Calculated properties

r²SCAN+rVV10 run on Ra₃In₂Bi₄ (C2/m, no. 12) finished: convex hull distance ΔE_hull = 0.0 meV/atom, cohesive energy = 3.02 eV per atom, Fermi-level density of states = 0.14 per eV per atom, Sommerfeld parameter γ from the bare DOS at EF = 2.97 mJ/(mol K²), calculated density = 7.92 g/cm³, SOC-corrected formation energy = -0.745 eV per atom
r²SCAN+rVV10 run on LaSe₂ (I4/mmm, no. 139) finished: convex hull distance ΔE_hull = 53 meV/atom, cohesive energy = 5.20 eV per atom, Fermi-level density of states = 0.15 per eV per atom, Sommerfeld parameter γ from the bare DOS at EF = 1.05 mJ/(mol K²), calculated density = 6.43 g/cm³